Calculated properties

MgScGaO4 [Imma], self-trapped electron by r²SCAN (remark: no self-trapped carrier was found) → stabilisation energy of the self-trapped state 0.00 eV
rutile ZnF₂, excess electron self-trapped as a small polaron by r²SCAN (remark: no self-trapped carrier was found) → stabilisation energy of the self-trapped state 0.00 eV
C₅H₅AgClN₃O₃ [P2₁2₁2], excess electron self-trapped as a small polaron by r²SCAN+rVV10 (remark: the carrier may be free) → stabilisation energy of the self-trapped state 0.26 eV, level depth from the CBM (E_CBM − E) 0.68 eV, strain energy of the distorted lattice 0.42 eV
Lu(SeO₃)F [P2₁/m], excess electron self-trapped as a small polaron by r²SCAN → stabilisation energy of the self-trapped state 1.26 eV, level depth from the CBM (E_CBM − E) 3.49 eV, strain energy of the distorted lattice 2.23 eV, hopping barrier 0.68 eV
La3Ga5SnO14 [P321], self-trapped electron by r²SCAN (remark: By its imaginary polar vibration the perfect crystal would distort at 0 K, and these numbers are for the undistorted form) → stabilisation energy of the self-trapped state 0.01 eV, level depth from the CBM (E_CBM − E) 1.36 eV, strain energy of the distorted lattice 1.35 eV
WO3 [Pbcn], self-trapped electron by r²SCAN (remark: no self-trapped carrier was found) → stabilisation energy of the self-trapped state 0.00 eV
calcite-type InBO3 [R-3c], self-trapped hole by r²SCAN → stabilisation energy of the self-trapped state 0.49 eV, trap level above the valence band edge 1.46 eV, strain energy of the distorted lattice 0.97 eV
SrAgP [P6₃/mmc], self-trapped hole polaron by r²SCAN (remark: no self-trapped carrier was found) → stabilisation energy of the self-trapped state 0.00 eV
AgGa2AsSe2 [I-4m2], self-trapped hole by r²SCAN+rVV10 (remark: no self-trapped carrier was found) → stabilisation energy of the self-trapped state 0.00 eV
As₂Se₂S [C2/m], excess electron self-trapped as a small polaron by r²SCAN+rVV10 (remark: no self-trapped carrier was found) → stabilisation energy of the self-trapped state 0.00 eV
GaN, excess electron self-trapped as a small polaron by r²SCAN (remark: no self-trapped carrier was found) → stabilisation energy of the self-trapped state 0.00 eV
CsK₂Sb [Fm3̄m], self-trapped hole polaron by r²SCAN+rVV10 (remark: no self-trapped carrier was found) → stabilisation energy of the self-trapped state 0.00 eV
AgNiSbS₃ [P2₁2₁2₁], excess electron self-trapped as a small polaron by r²SCAN (remark: no self-trapped carrier was found) → stabilisation energy of the self-trapped state 0.00 eV
C₇H₇NO₆Sr [P1̄], self-trapped hole polaron by r²SCAN+rVV10 → stabilisation energy of the self-trapped state 0.77 eV, trap level above the valence band edge 2.52 eV, strain energy of the distorted lattice 1.75 eV
AgPtO2 [P2/m], self-trapped hole by r²SCAN (remark: no self-trapped carrier was found) → stabilisation energy of the self-trapped state 0.00 eV
CuAl3P2Se2 [P-4m2], self-trapped hole by r²SCAN (remark: no self-trapped carrier was found) → stabilisation energy of the self-trapped state 0.00 eV